DFT results

cobalt nickel silicide (CoNiSi4) [R-3m]
functional: r2SCAN+DMFT at 600 K with a fixed double counting
share of the density of states projected onto magnetic ions at the poorer gap edge in dynamical mean-field theory (0 if there is no gap or a wide band sets it): 0.00 %